Calculated properties

MgHg2S3 [Cmc21], (100) surface, ending in HgS over MgS, from the bulk band edges / hybrid DFT (HSE06) / surface ionization energy 6.46 eV
Gd3NbO7 [P-1], (102) face, O termination above O and O, from the bulk band edges / hybrid DFT (HSE06) / surface ionization energy 7.23 eV